Dy3Fe2B10 (P2/m) by DFT-r2SCAN -> formation energy -0.56 eV atom⁻¹
In1 Rh2 Y2 (C2/c) by DFT-r2SCAN (remark: metallic, and in good metals electrons carry most of the heat) -> B/G 3.34, longitudinal wave velocity 4.30 km/s, transverse sound velocity 1.99 km/s, average sound velocity 2.24 km/s, Θ$_{D}$ 241 K, glass limit of κ$_{lat}$ 0.60 W/m-K
amorphous Al65Si35 oxynitride with 20% N by DFT-r2SCAN (remark: a learned potential made the glass) -> static relative permittivity ε$_{r}$ 8.263
C1 Cs2 O3 (P2$_{1}$/c) by DFT-r2SCAN -> ω$_{LO}$,max 1464 cm^-1
ThSb (Fm-3m) by r²SCAN+rVV10 (remark: metallic, and in good metals electrons carry most of the heat) -> B/G 2.50, longitudinal wave velocity 3.81 km/s, transverse sound velocity 1.95 km/s, average sound velocity 2.18 km/s, Θ$_{D}$ 205 K, glass limit of κ$_{lat}$ 0.43 W/m-K
MgAuScSiS4 (P3m1) by r²SCAN+rVV10 -> V/N 20.4 Å^3/atom
NbRhIn (P63/mmc) by DFT-r2SCAN -> reflectivity (450 nm) 62 %, reflectivity (550 nm) 61 %, reflectivity (633 nm) 61 %, reflectivity (650 nm) 60 %
C26H10F2N4Se2 (P-1) by r²SCAN+rVV10 -> shear modulus μ 7.8 GPa, Young modulus 19.8 GPa, Poisson's ratio ν 0.27, density 1.95 g/cm^3, inverse volume compressibility 13.4 GPa, A$_{U}$ 1.9